Simulation summary

r2SCAN meta-GGA gives SrCaRu2Si2 (P4mm) an energy above hull of 8 meV/atom, a cohesive energy of 4.98 eV/atom, a states at Fermi level of 0.32 per eV per atom, an unenhanced Sommerfeld coefficient of 4.50 mJ/(mol K²) and a density of 4.98 g/cm³.